Computed values

PBEsol0+SOC predicts that Sr2SnO3Se (Ama2) has a cell volume (Z = 4) of 558.5 Å³.

DFT-PBEsol predicts that Sc2TaNbO8 (P2) has a conventional cell volume of 139.8 Å³ and a number of formula units Z of 1.

DFT-PBEsol predicts that Ge1 Pd1 Ru1 (P63/mmc, #194) has a unit cell volume of 84.40 Å³ and a number of atoms in the cell of 6.

GFN1-xTB (tight binding) gives Cu1 Se4 Zr2 (Fd-3m, #227) a cell volume V (56 atoms) of 1306 Å³.

DFT (r2SCAN) predicts that TaW4MoAs6 (P3m1) has a unit cell volume of 212.4 Å³, a number of atoms in the cell of 12 and a volume per atom of 17.70 Å³.

hybrid DFT (HSE06) predicts that Cu3 Ti5 (Im-3m, #229) has a unit-cell volume (16 atoms) of 238.8 Å³ and a volume per atom of 14.92 Å³.

optB88-vdW gives Bi1 K3 O9 Ta2 (P-3m1, #164) a volume of the unit cell of 203.3 Å³ and a number of formula units Z of 1.

r2SCAN+U predicts that dimanganese trioxide (Mn2O3) (R-3, #148) has a unit-cell volume (hexagonal axes, Z = 48) of 2405 Å³ and a volume per atom of 10.02 Å³.

HSE12s gives Mg1 Pt2 (Fd-3m, #227) a unit cell volume (Z = 8) of 408.2 Å³ and a volume per atom of 17.01 Å³.

DFT-PBEsol gives Cd1 Pb2 Se4 Sn1 (P2/m, #10) a volume of the unit cell of 210.4 Å³, a number of formula units Z of 1 and a volume per atom of 26.30 Å³.

DFT (r2SCAN) predicts that Au12InSb3 (Fmm2) has a unit cell volume (Z = 4) of 1230 Å³.

DFT (r2SCAN) predicts that N1 Rh2 Ti6 (P21/c, #14) has a conventional cell volume of 267.5 Å³, a number of atoms in the cell of 18 and a volume per atom of 14.86 Å³.

r2SCAN+D3(BJ) predicts that zinc-blende BeS (F-43m) has a cell volume of 113.9 Å³ and a number of formula units Z of 4.

DFT (r2SCAN) predicts that B2 Nb1 O6 Rb1 (Pmn21, #31) has a unit cell volume of 281.4 Å³ and a number of atoms in the cell of 20.

DFT (r2SCAN) predicts that Ge2 O8 Si1 Sn1 (Immm, #71) has a unit cell volume (24 atoms) of 231.2 Å³.

MACE-MPA-0 (machine-learned potential) gives Al1 Ga1 La2 O6 (R-3, #148) a unit cell volume (hexagonal axes) of 349.3 Å³ and a number of formula units Z of 3.